According to r2SCAN+rVV10, Sr2NiCuSb2 (P-6m2) has a volume of 25.3 Å^3/atom. At the r2SCAN level, Al2Cu3Pd4 (P-3m1) shows a V_zz(Al) of 0.83 ×10²¹ V/m², an EFG asymmetry parameter η at the Al site of 0.00, an absolute value of eQV_zz/h at the aluminum nucleus of 2.95 MHz and a highest pure quadrupole resonance frequency of aluminum of 0.886 MHz. According to r2SCAN+U, wolframite-type MnMoO4 has a shear modulus of 40 GPa and an elastic modulus of 109 GPa. According to r2SCAN, F5SrTl (C2/c) has a conduction-band effective mass along the bc-plane normal of 0.73 m0, an electron effective mass along the c axis of 0.78 m0 and an electron effective mass along the b axis of 0.83 m0. At the GW (G0W0 from r2SCAN) level, Al2As3Ga (C2221) shows a computed VBM–CBM gap of 2.05 eV. At the r2SCAN+rVV10+SOC level, AlIrLa (P-62m) shows a volume of 20.7 Å^3/atom. According to r2SCAN, CaMnOSe (Cmc21) has a single-crystal elastic constant C44 of 23.7 GPa, a single-crystal elastic constant C55 of 25.3 GPa and a single-crystal elastic constant C66 of 39.4 GPa. According to r2SCAN, InNb6Se5Te3 (P-6) has a first-neighbor distance r(Nb–Se) of 2.58 Å, a first-neighbor distance r(Nb–Te) of 2.76 Å and a first-neighbor distance r(In–Se) of 3.40 Å. According to r2SCAN+U, Mn2O6W (Cm) has a shear modulus of 37 GPa and an elastic modulus of 95 GPa. At the r2SCAN level, CMn2Ti3V (Fd-3m) shows a bulk modulus B of 128 GPa. At the LDA level, Bi2Ge2Se5 (R3m) (remark: doubtful: it includes the strain energy of another functional's geometry) shows a formation enthalpy of -0.23 eV per atom. According to r2SCAN with hybrid band edges, the a-Y0.8Ti0.2O1.16N0.29/GaN interface (remark: a learned potential made the glass) has an E_v(GaN) - E_v(Y0.8Ti0.2O1.16N0.29) of -0.194 eV.